Simulation summary

Within r²SCAN+rVV10, Gd₃BiO₃(100) [C2/m] on top of BaHfN₂(001) [P4/nmm] is found to have a work per unit area to separate the interface into two free surfaces of 1.08 J m⁻², a shortest nearest-neighbor distance across the interface of 2.30 Å and a dipole-induced potential shift at the interface of 2.76 eV.